{"formula": "Nd2Zn17", "sg": "R-3m, #166", "xc": "r2SCAN", "unit-cell volume (hexagonal axes, Z = 3) [Å³]": 904.6}